Hf2SiO6 in P-1 was studied in r2SCAN, where its net moment equals 0.00 μB/formula unit.